Simulation summary

Q: What does DFT-r2SCAN give for Ti3AuRh2 (P4/mmm)?
A: The cell volume V is 93.17 Å³ and the number of formula units Z is 1.

Task: estimate the DFT-r2SCAN result for W28Mo3N48 (P31m).
Answer: unit cell volume 866.6 Å³ and number of atoms in the cell 79